DFT results

r²SCAN gives Al4Si2C5 in P1 a conventional cell volume (44 atoms) of 483.6 Å³ and a volume per atom of 10.99 Å³.
GGA-PBEsol gives Pd3PtAg2S6 in P-3m1 a conventional cell volume of 213.2 Å³ and a number of atoms in the cell of 12.
HISS predicts that In3Al3P2Sb4 in P3m1 has a conventional cell volume (12 atoms) of 342.0 Å³.
GGA-PBEsol predicts that InAl4AsPSb3 in Cm has a conventional cell volume (20 atoms) of 535.8 Å³ and a volume per atom of 26.79 Å³.
r2SCAN+rVV10 predicts that Ga2SiS in I-42d has a conventional cell volume of 340.8 Å³ and a number of atoms in the cell of 16.
mBEEF predicts that IrPdZnGa in F-43m has a conventional cell volume (Z = 4) of 218.2 Å³ and a volume per atom of 13.63 Å³.
r2SCAN+rVV10 predicts that chalcopyrite CuBS2 has a conventional cell volume (Z = 4) of 223.0 Å³.
r2SCAN+U gives Rb2Cu3RhF12 in R-3m a conventional cell volume (hexagonal axes) of 840.2 Å³ and a number of formula units Z of 3.
r²SCAN predicts that UCoP2 in P4/nmm (remark: doubtful) has a conventional cell volume of 128.7 Å³ and a number of formula units Z of 2.
GGA-PBEsol predicts that KLiNb2O6 in R3 has a conventional cell volume (hexagonal axes) of 372.4 Å³ and a number of formula units Z of 3.
GGA-PBE gives HfTaSiGe in Pmn21 a conventional cell volume of 139.6 Å³ and a number of atoms in the cell of 8.
HSE predicts that CoPdAu2In in P3m1 has a conventional cell volume (5 atoms) of 92.50 Å³.
r²SCAN predicts that zinc-blende InSb in F-43m has a conventional cell volume of 282.1 Å³ and a number of atoms in the cell of 8.
HSE gives Sr2FeO2F2 in I4/mmm a conventional cell volume of 208.6 Å³ and a number of formula units Z of 2.
r2SCAN+rVV10 gives Ta9S16 in P63mc a conventional cell volume (50 atoms) of 931.0 Å³ and a volume per atom of 18.62 Å³.
GGA-PBEsol gives BaAlAsPO8 in P3m1 a conventional cell volume (12 atoms) of 169.1 Å³.
r²SCAN gives BeAlSiO3N in P21/m a conventional cell volume (14 atoms) of 138.9 Å³ and a volume per atom of 9.920 Å³.
EAM (force field) gives PtAl3 in Cmmm (remark: doubtful: it relaxed to a cell whose proportions differ from the given one's by over 8%) a conventional cell volume (Z = 2) of 123.5 Å³.
PET-OMat-S (machine-learned potential) gives Al4In7GaN12 in P3m1 a conventional cell volume of 331.4 Å³ and a number of atoms in the cell of 24.
r²SCAN predicts that Cs2ZnSn in P3121 has a conventional cell volume (Z = 3) of 541.3 Å³ and a volume per atom of 45.11 Å³.
MACE-MPA-0 (machine-learned potential) predicts that PtCu5 in P-3m1 has a conventional cell volume of 77.21 Å³ and a number of atoms in the cell of 6.
r2SCAN+D4 predicts that ZrNF in R-3m has a conventional cell volume (hexagonal axes, 18 atoms) of 210.8 Å³.
GGA-PBEsol predicts that ordered SnS0.25Te0.75 in R-3m has a conventional cell volume (hexagonal axes) of 695.4 Å³, a number of atoms in the cell of 24 and a volume per atom of 28.97 Å³.
r2SCAN+rVV10 gives Na2Sn2Se3 in P-3m1 a conventional cell volume of 185.4 Å³, a number of formula units Z of 1 and a volume per atom of 26.49 Å³.
DFT-LDA predicts that ZnGeN2 in P-6m2 (remark: doubtful: it relaxed to a cell whose proportions differ from the given one's by over 8%) has a conventional cell volume (Z = 1) of 47.01 Å³.
GGA-PBE predicts that zinc-blende InP has a conventional cell volume (Z = 4) of 211.6 Å³.
r²SCAN gives GaAl4InP3Sb3 in Pm a conventional cell volume (Z = 1) of 304.8 Å³.
r²SCAN predicts that HfO in P-62m has a conventional cell volume of 74.64 Å³ and a number of formula units Z of 3.
r2SCAN+U gives GaVO3 in P-1 a conventional cell volume of 108.7 Å³ and a number of atoms in the cell of 10.
HSE predicts that Y2Rh4AlGa3 in Amm2 has a conventional cell volume of 353.4 Å³ and a number of formula units Z of 2.
r²SCAN gives NaLaTi2O6 in P4/mmm a conventional cell volume (Z = 1) of 116.7 Å³.
HSE gives Li2Ti4O9 in P-3c1 a conventional cell volume (30 atoms) of 299.7 Å³.